DFT results

Compound  Space group  Case  Method  Surface energy [J/m2]
tetragonal Ta₅W₃ intermetallic  P4/mmm  (102) facet  r2SCAN+rVV10  3.55